PbGe2Te3 [Cm, monoclinic] by SevenNet-0 (machine-learned potential) => unit cell volume (12 atoms) 371.8 Å³
LaCo2Ga5 [Immm, orthorhombic] by HSE06 => unit cell volume 268.7 Å³, number of formula units Z 2
CuAl4 [R-3m, rhombohedral] by rev-vdW-DF2 => unit cell volume (hexagonal axes) 229.9 Å³, number of formula units Z 3
Mg12Cd2Zn4Ni3O21 [Cm] by r2SCAN+U => unit cell volume 815.6 Å³, number of atoms in the cell 84
GaP [R-3m, rhombohedral] by PET-MAD-S 1.6 (machine-learned potential) => unit cell volume (hexagonal axes, 12 atoms) 243.3 Å³
In3Al2N3As2 [Cm, monoclinic] by r2SCAN => unit cell volume (Z = 2) 350.9 Å³
Hf2Ti2C3N [R3m, rhombohedral] by PBEsol => unit cell volume (hexagonal axes, 24 atoms) 262.9 Å³
Fr4HgAs2 [C2/m, monoclinic] by HSE06 => unit cell volume (14 atoms) 711.6 Å³
AlB2-type ThSi2 by PBE0 => unit cell volume 60.63 Å³, number of formula units Z 1
Ni2Co5Cu [Cmmm, orthorhombic] by PET-OMat-S (machine-learned potential) => unit cell volume (Z = 2) 175.2 Å³
Fe6PtPdMn2 [P4mm] by r2SCAN (remark: doubtful) => unit cell volume 132.0 Å³, number of formula units Z 1, volume per atom 13.20 Å³
Rb2Cd2F4BrCl [I4mm, tetragonal] by r2SCAN+D4 => unit cell volume (20 atoms) 467.6 Å³
Na3Sr3Zn3Bi2As [Imm2, orthorhombic] by r2SCANh+SOC => unit cell volume 673.6 Å³, number of atoms in the cell 24
BaSrAl4 [F-43m, cubic] by MS-PBEl => unit cell volume 597.0 Å³, number of formula units Z 4
HfTiO4 [P2_1/m, monoclinic] by SevenNet-l3i5+D3(BJ) (machine-learned potential) => unit cell volume 128.7 Å³, number of atoms in the cell 12
LaCu3Sb2 [P6/mmm, hexagonal] by r2SCAN+rVV10 => unit cell volume 121.0 Å³, number of atoms in the cell 6
ZrZn4 [Imma, orthorhombic] by r2SCAN => unit cell volume (20 atoms) 317.8 Å³, volume per atom 15.89 Å³
Na4FeOF4 [P2_1/m, monoclinic] by r2SCAN+U => unit cell volume 237.4 Å³, number of formula units Z 2
Pb4HgS5 [I4] by r2SCAN+rVV10+SOC => unit cell volume 503.6 Å³, number of atoms in the cell 20
AgZn4Ga [C2/c, monoclinic] by r2SCAN => unit cell volume (Z = 4) 380.2 Å³, volume per atom 15.84 Å³
SrPdP [P2_13, cubic] by PBEsol => unit cell volume 257.8 Å³, number of formula units Z 4
ZrCl [R-3m, rhombohedral] by r2SCAN+rVV10 => unit cell volume (hexagonal axes) 271.1 Å³, number of formula units Z 6, volume per atom 22.59 Å³
KMoO3 [Pm-3m] by HSE06 => unit cell volume (5 atoms) 59.20 Å³
ZrTa2O6(O2) [F222] by r2SCAN => unit cell volume (44 atoms) 564.1 Å³, volume per atom 12.82 Å³